crystal & symmetry & method & spectral width of the hyperbolic regime [eV] & average interband dielectric loss factor ε″ over the 800–2500 nm band \\
\hline
Ta3SnC2 & P63/mmc & r²SCAN & 0.00 & 51 \\
ThCr2Si2-type KNi2Se2 & I4/mmm & r²SCAN & 0.25 & 7.3 \\
ZnIn₄Ga₃ & C2/m, #12 & r²SCAN & 0.00 & 99 \\
YScZn4 & Immm & r²SCAN & 0.00 & 27 \\
Li₂RhH₄ & I4/mmm, #139 & r²SCAN & 1.27 & 0.16 \\
Cu3Sn4 & C2/m & r²SCAN & 0.00 & 68 \\
LaRh2Ga5 & Immm & r²SCAN & 0.00 & 32 \\
NiCoTe₄ & C2/m, #12 & r2SCAN+rVV10 & 0.00 & 30 \\